First-principles data

At the SevenNet-0 (machine-learned potential) level, Ba$_{8}$P$_{4}$OH$_{2}$ (I4/mmm, tetragonal) shows a unit cell volume (30 atoms) of 907.3 Å³. According to PBE, Y$_{6}$Cu$_{3}$Si$_{7}$Br$_{2}$ (P3m1, trigonal) has a unit cell volume of 390.1 Å³, a number of atoms in the cell of 18 and a volume per atom of 21.67 Å³. At the EAM (force field) level, the Ni-Co-Pd-Pt compound Ni$_{4}$Co$_{8}$Pd$_{3}$Pt (P3m1, trigonal) shows a volume of the conventional unit cell (Z = 1) of 194.4 Å³. At the r2SCAN level, SnC (tin carbide) (Fm-3m, cubic) shows a unit cell volume (8 atoms) of 107.0 Å³. According to r2SCAN+rVV10, Ca$_{2}$Sn$_{2}$AsP$_{3}$ (C2, monoclinic) has a unit-cell volume (16 atoms) of 429.9 Å³. At the rMS-RPBEl level, Ta$_{2}$MoWN$_{4}$ (tantalum molybdenum tungsten nitride) (Amm2, orthorhombic) shows a conventional cell volume (16 atoms) of 167.8 Å³. According to HSE06, the Ta-W compound TaW$_{6}$ (R-3m, rhombohedral) has a volume of the conventional unit cell (hexagonal axes) of 337.6 Å³ and a number of formula units Z of 3. At the r2SCAN level, TlPa(BO3)2 (C2/c) shows a unit cell volume (Z = 4) of 595.6 Å³. At the r2SCAN level, the Ba-Y-Ag compound BaYAg$_{2}$ (P4/mmm, tetragonal) shows a unit cell volume (Z = 1) of 112.9 Å³. According to LDA, wurtzite MgO (P6$_{3}$mc, hexagonal) has a cell volume of 45.67 Å³, a number of atoms in the cell of 4 and a volume per atom of 11.42 Å³. According to r2SCAN+rVV10, Ta$_{24}$InSe$_{7}$ (tantalum indium selenide) (P4mm, tetragonal) has a unit cell volume of 591.7 Å³ and a number of atoms in the cell of 32. At the HSE06+D3 level, BaHfSe$_{3}$ (barium hafnium selenide) (P6$_{3}$/mmc, hexagonal) shows a unit cell volume (10 atoms) of 269.5 Å³ and a volume per atom of 26.95 Å³. According to MACE-MPA-0 (machine-learned potential), the Fe-Co compound Fe$_{6}$Co (I4/mmm, tetragonal) has a volume of the conventional unit cell of 165.3 Å³ and a number of formula units Z of 2. At the HSE06 level, HfTi$_{3}$C$_{3}$Si (R3m, rhombohedral) shows a cell volume (hexagonal axes) of 290.9 Å³, a number of formula units Z of 3 and a volume per atom of 12.12 Å³. According to r2SCAN, the Sc-Os compound Sc$_{3}$Os (Pm-3n, cubic) has a volume of the conventional unit cell of 156.6 Å³ and a number of formula units Z of 2. At the r2SCAN level, the Ti-W-Ga compound Ti$_{2}$WGa (P4/mmm, tetragonal) shows a volume of the unit cell (Z = 1) of 63.20 Å³ and a volume per atom of 15.80 Å³.